Formula, Symmetry, Functional, Result
BiBr3, C2/m, r²SCAN+D4, "holes' least distance to the next band, among the states near their edge 0.00 eV; hole mass in the lightest direction 1.54 mₑ; hole mass in the heaviest direction 3.24 mₑ; holes' distance to the next band at their edge 0.20 eV; mean hole mass within the layers 2.83 mₑ"
Li5CuI6, P31m, r²SCAN+D4, "holes' least distance to the next band, among the states near their edge 0.00 eV; hole mass in the lightest direction 9.79 mₑ; hole mass in the heaviest direction 14.81 mₑ; holes' distance to the next band at their edge 0.01 eV; mean hole mass within the layers 9.79 mₑ"
WSe4, Cm, r²SCAN+D4, "holes' least distance to the next band, among the states near their edge 0.12 eV; hole mass in the lightest direction 1.07 mₑ; hole mass in the heaviest direction 16.57 mₑ; holes' distance to the next band at their edge 0.15 eV; mean hole mass within the layers 1.11 mₑ"
HfSeS2, Pm, r²SCAN+D4, "holes' least distance to the next band, among the states near their edge 0.02 eV; hole mass in the lightest direction 0.33 mₑ; hole mass in the heaviest direction 6.21 mₑ; holes' distance to the next band at their edge 0.13 eV; mean electron mass within the layers 0.26 mₑ"
GaSiS, R-3m, r²SCAN+D4, "holes' least distance to the next band, among the states near their edge 0.00 eV; hole mass in the lightest direction 0.31 mₑ; hole mass in the heaviest direction 0.64 mₑ; holes' distance to the next band at their edge 0.04 eV; mean hole mass within the layers 0.64 mₑ"
NaCrO2, I41/amd, r²SCAN+U+rVV10, "holes' least distance to the next band, among the states near their edge 0.00 eV; hole mass in the lightest direction 2.81 mₑ; hole mass in the heaviest direction 10.26 mₑ; holes' distance to the next band at their edge 0.15 eV"
WMo2Se6, P-6m2, r²SCAN+D4, "holes' least distance to the next band, among the states near their edge 0.11 eV; hole mass in the lightest direction 0.72 mₑ; hole mass in the heaviest direction 3.67 mₑ; holes' distance to the next band at their edge 0.38 eV; mean hole mass within the layers 0.72 mₑ"